DFT (r2SCAN) gives Ti2TaN2 (P-1) a unit cell volume (40 atoms) of 458.4 Å³.
DFT (PBEsol) gives Mn4Co4CN (P4/mmm) a cell volume (Z = 1) of 102.5 Å³.